Computed values

Calculations on CsCl-type RhIn in Pm-3m with r2SCAN yield a magnetic moment per formula unit of 0.00 μB. Calculations on cubic MnFeNi6 in Fm-3m with AM05 yield a total spin moment of 9.68 μB/formula unit. With r2SCAN, we obtain for Ba3Zn7O10 in Pnnm a net magnetisation per formula unit of 0.00 μ_B. Calculations on tetragonal tungsten trioxide in P4mm with r2SCAN+rVV10 yield a magnetic moment of 0.00 μB/formula unit. With r2SCAN, we obtain for cubic Cu6MnNbSe8 in F-43m a net moment of 0.00 μB/formula unit. With r2SCAN, we obtain for rhombohedral Co4Cu3 in R-3m (remark: another spin order may be lower) a total magnetic moment per formula unit of 7.05 μB. With r2SCAN+rVV10, we obtain for Sr3InN in Pm-3m a net moment of 0.00 μB/formula unit. Calculations on tetragonal CaMnC in P4_2/mmc with r2SCAN yield a magnetic moment of 0.00 μB per formula unit. Calculations on hexagonal Hf4AlC3 in P6_3/mmc with r2SCAN yield a total magnetic moment of 0.00 μB per formula unit. With PBEsol+SOC, we obtain for orthorhombic plutonium monosilicide in Pnma a total magnetic moment per formula unit of 5.15 μB. With LDA, we obtain for trigonal VHf3S4Te4 in P3m1 (remark: another spin order may be lower) a total magnetic moment of 0.88 μB per formula unit. Calculations on tetragonal Ta3VC4 in I4/mmm with r2SCAN yield a total spin moment of 0.00 μB per formula unit. With r2SCAN, we obtain for tetragonal ZnGe2P2 in I4_1/amd a total magnetic moment per formula unit of 0.00 μB. Calculations on Ga2SnI2 in I-4m2 with r2SCAN+rVV10 yield a total spin moment of 0.00 μB/formula unit. Calculations on monoclinic MgAs2 in P2_1/c with r2SCAN+rVV10 yield a total magnetic moment of 0.00 μB per formula unit. Calculations on MgCdZn2Te4 in I-4 with r2SCAN+rVV10 yield a total spin moment of 0.00 μB/formula unit. With r2SCAN, we obtain for cubic Cs2LiYF6 in Fm-3m a total magnetic moment per formula unit of 0.00 μB. Calculations on monoclinic Hf5Ru8In5 in C2/m with r2SCAN yield a net moment of 0.00 μB/formula unit. With r2SCAN, we obtain for IrF4 in Fdd2 a magnetic moment of 1.0 μB/formula unit. With AM05, we obtain for ZrTiFeAl3 in R3m (remark: another spin order may be lower) a magnetic moment per formula unit of 1.39 μB. With r2SCAN+U, we obtain for V3(PO4)2 in Cmce a magnetic moment of 0.00 μB per formula unit. Calculations on AcPt2In in P63/mmc with r2SCAN yield a total magnetic moment of 0.00 μB per formula unit. With r2SCAN, we obtain for tetragonal LiTm3In4 in P4/mmm (remark: 4f moments left out; the magnetic order is undecided) a magnetic moment per formula unit of 0.35 μB. With r2SCAN, we obtain for cubic lanthanum ferrite in Pm-3m (remark: another spin order may be lower) a net magnetic moment of 4.03 μB per formula unit. Calculations on PdTe4 in Pmna with r2SCAN+rVV10 yield a total magnetic moment of 0.00 μB per formula unit. With r2SCAN+U+rVV10, we obtain for NiCrBr4 in Pc (remark: the magnetic order is undecided) a magnetic moment of 2.00 μB/formula unit. Calculations on hexagonal CsPt2Hg3 in P6/mmm with r2SCAN+rVV10 yield a magnetic moment of 0.00 μB per formula unit. With HSE06, we obtain for cubic CaCo3B in Pm-3m (remark: another spin order may be lower) a net moment per formula unit of 5.70 μB. Calculations on HfTi2P in Cmcm with r2SCAN yield a total spin moment of 0.00 μB per formula unit. Calculations on tetragonal Sc4Zr2Cu8Be12Zn3 in I4/mmm with LDA yield a net moment of 0.00 μB/formula unit. With LDA, we obtain for orthorhombic K4Nb9O16 in Fmm2 a net magnetic moment of 0.00 μB per formula unit. With r2SCAN, we obtain for cubic neptunium monophosphide in Fm-3m a total magnetic moment of 3.81 μB/formula unit.